Computed values

Q: What does r²SCAN give for ScCo2CP (Cmcm)?
A: The real part of the relative permittivity at 633 nm is 2.5 and the ε_2 at 633 nm is 22.

Q: What does r²SCAN give for LaCuZn3 (P63/mmc)?
A: The real part of the relative permittivity at 633 nm is -8.1 and the ε_2 at 633 nm is 18.

Q: What does r²SCAN give for ZrPdIn2 (Cmcm)?
A: The real part of the relative permittivity at 633 nm is 4.1 and the ε_2 at 633 nm is 20.

Task: estimate the r²SCAN result for YPt2GeSi (P4/nmm).
Answer: real part of the relative permittivity at 633 nm -4.8 and ε_2 at 633 nm 14

Q: What does r²SCAN give for Hf2AgZn3 (Fmmm)?
A: The real part of the relative permittivity at 633 nm is -5.8 and the ε_2 at 633 nm is 21.

Q: What does r²SCAN give for HoNiSi2 (Cmcm)?
A: The real part of the relative permittivity at 633 nm is 5.2 and the ε_2 at 633 nm is 17.

Task: estimate the r²SCAN result for MgRhAl3 (Pnma).
Answer: real part of the relative permittivity at 633 nm -11 and ε_2 at 633 nm 24

Q: What does r²SCAN give for TiFe4Au (F-43m)?
A: The real part of the relative permittivity at 633 nm is -5.2 and the ε_2 at 633 nm is 24.

Task: estimate the r²SCAN result for LaMg5P4 (P-3m1).
Answer: real part of the relative permittivity at 633 nm 7.9 and ε_2 at 633 nm 1.4

Q: What does r²SCAN give for Nb6AlSb (Pm-3)?
A: The real part of the relative permittivity at 633 nm is 2.1 and the ε_2 at 633 nm is 28.

Task: estimate the r²SCAN result for FePd6In (P4/mmm).
Answer: real part of the relative permittivity at 633 nm -10 and ε_2 at 633 nm 26

Q: What does r²SCAN give for CoAl2 (I4/mmm)?
A: The real part of the relative permittivity at 633 nm is 16 and the ε_2 at 633 nm is 21.

Task: estimate the r2SCAN+rVV10 result for La4Bi2SbN2 (C2/m).
Answer: real part of the relative permittivity at 633 nm 2.8 and ε_2 at 633 nm 17

Task: estimate the r²SCAN result for MnRh2Ir5 (I4/mmm).
Answer: real part of the relative permittivity at 633 nm -23 and ε_2 at 633 nm 41

Q: What does r²SCAN give for Y2Zn7Ga (P-4m2)?
A: The real part of the relative permittivity at 633 nm is -2.5 and the ε_2 at 633 nm is 11.

Task: estimate the r²SCAN result for ordered Ta0.4Nb0.6 (Fmmm).
Answer: real part of the relative permittivity at 633 nm -2.4 and ε_2 at 633 nm 12

Q: What does r²SCAN give for Co3PdN (Pm-3m)?
A: The real part of the relative permittivity at 633 nm is 4.0 and the ε_2 at 633 nm is 25.

Task: estimate the r²SCAN result for Hf3MoC4 (R-3m).
Answer: real part of the relative permittivity at 633 nm 0.18 and ε_2 at 633 nm 15

Q: What does r²SCAN give for LuU4O4S5 (I4/mmm)?
A: The real part of the relative permittivity at 633 nm is 6.6 and the ε_2 at 633 nm is 0.77.

Q: What does r²SCAN give for La5Ir2Pt2 (Cmce)?
A: The real part of the relative permittivity at 633 nm is -2.6 and the ε_2 at 633 nm is 19.

Task: estimate the r²SCAN result for Ca3Rh2Sb3 (Cmcm).
Answer: real part of the relative permittivity at 633 nm 1.2 and ε_2 at 633 nm 15

Q: What does r2SCAN+rVV10 give for Pb2Sn3Se6 (C2/m)?
A: The real part of the relative permittivity at 633 nm is 18 and the ε_2 at 633 nm is 12.

Task: estimate the r²SCAN result for Y4AuTeS2 (P2/m).
Answer: real part of the relative permittivity at 633 nm -3.3 and ε_2 at 633 nm 8.2

Task: estimate the r²SCAN result for YPd2Al (P63/mmc).
Answer: real part of the relative permittivity at 633 nm -7.9 and ε_2 at 633 nm 8.2